{"formula": "KMg4As3", "sg": "R-3m", "xc": "r2SCAN+rVV10", "total magnetic moment per formula unit [μB]": 0.00}